DFT results

When triclinic CuZn₃InS₅ (P1, no. 1) is calculated with r2SCAN meta-GGA, the ΔE(VB1–VB2) is 0.01 eV.

When scheelite-type CaMoO₄ is calculated with r2SCAN meta-GGA, the ΔE(VB1–VB2) is 0.00 eV.

When hexagonal Na₂OsO₄ (P-62m, no. 189) is calculated with r2SCAN meta-GGA, the ΔE(VB1–VB2) is 0.00 eV.

When orthorhombic Zn₂NCl (Pna2₁, no. 33) is calculated with r2SCAN meta-GGA, the ΔE(VB1–VB2) is 0.03 eV.

We ran r²SCAN+rVV10 on HgZnTe2 (I-42d) and found that its ΔE(VB1–VB2) is 0.00 eV.

We ran r2SCAN meta-GGA on monoclinic Hf₂ON₂ (C2/m, no. 12) and found that its ΔE(VB1–VB2) is 0.00 eV.

When tetragonal ordered BaTe₀.₂₅Se₀.₇₅ (I4/mmm, no. 139) is calculated with r²SCAN+rVV10, the ΔE(VB1–VB2) is 0.00 eV.

When C10H7Br2NO2 (P-1) is calculated with r²SCAN+rVV10, the ΔE(VB1–VB2) is 0.04 eV.

When monoclinic Cd₃O₂F₂ (P2₁/c, no. 14) is calculated with r2SCAN meta-GGA, the ΔE(VB1–VB2) is 0.00 eV.

When Rb3HoSb2Te6 (C2/m) is calculated with r²SCAN+rVV10, the ΔE(VB1–VB2) is 0.22 eV.

We ran r2SCAN meta-GGA on monoclinic BiAlO₃ (C2/c, no. 15) and found that its ΔE(VB1–VB2) is 0.03 eV.

When orthorhombic Sr₂ZnO₃ (Pnma, no. 62) is calculated with r2SCAN meta-GGA, the ΔE(VB1–VB2) is 0.00 eV.

We ran r²SCAN+rVV10 on Cu(CO)(HSO4) (P21/c) and found that its ΔE(VB1–VB2) is 0.00 eV.

When LaSiTe3 (P21/c) is calculated with r²SCAN+rVV10, the ΔE(VB1–VB2) is 0.00 eV.

When NaLiTa2Se4 (P-3m1) is calculated with r2SCAN meta-GGA, the ΔE(VB1–VB2) is 0.61 eV.

When monoclinic Na₃LaY₂Te₆ (C2/m, no. 12) is calculated with r²SCAN+rVV10, the ΔE(VB1–VB2) is 0.00 eV.

When monoclinic Rb₂CdZn₂O₄ (C2/m, no. 12) is calculated with r2SCAN meta-GGA, the ΔE(VB1–VB2) is 0.47 eV.

When orthorhombic CsCaZrF₇ (Cmcm, no. 63) is calculated with r2SCAN meta-GGA, the ΔE(VB1–VB2) is 0.00 eV.

We ran r2SCAN meta-GGA on monoclinic CsUO₂(SeO₃)Cl (P2₁/c, no. 14) and found that its ΔE(VB1–VB2) is 0.00 eV.

We ran r²SCAN+rVV10 on monoclinic C₁₆H₁₃NO₅S₂Se (P2₁, no. 4) and found that its ΔE(VB1–VB2) is 0.00 eV.

When cubic Fr₂AcAgCl₆ (Fm-3m, no. 225) is calculated with r²SCAN+rVV10, the ΔE(VB1–VB2) is 0.00 eV.

We ran r²SCAN+rVV10 on tetragonal MgAl₂Te₄ (P-42m, no. 111) and found that its ΔE(VB1–VB2) is 0.00 eV.

We ran r2SCAN meta-GGA on orthorhombic Cu₂CdSnSe₂S₂ (Fmm2, no. 42) and found that its ΔE(VB1–VB2) is 0.00 eV.

When Ba3TaN3Cl2 (P63cm) is calculated with r2SCAN meta-GGA, the ΔE(VB1–VB2) is 0.02 eV.